Calculated properties

The V_Cu defect in CuAlSeS (I2₁2₁2₁) (under the most favorable growth conditions for the defect) was studied in r2SCAN with HSE06 band edges, where its defect formation energy with EF halfway between the VBM and CBM equals -0.40 eV.
Within r2SCAN with HSE06 band edges, Sm on Pb's site in Li8PbO6 (R-3) (in the growth that favours it most) (remark: further charges may be stable) is found to have a defect formation energy with EF halfway between the VBM and CBM of 1.34 eV.
The V_Se defect in CaYAuSe₃ (P2₁/m) (Wyckoff position 2e (0.68, 0.25, 0.47), at the chemical potential limit most favorable to the defect) was studied in r2SCAN with HSE06 band edges (remark: further charges may be stable), where its defect formation energy with EF halfway between the VBM and CBM equals 1.26 eV.
Within r2SCAN with HSE06 band edges, the N_S defect in Cu₂InGaS₄ (I4̄) (under the most favorable growth conditions for the defect) is found to have a defect formation energy with EF halfway between the VBM and CBM of 2.17 eV.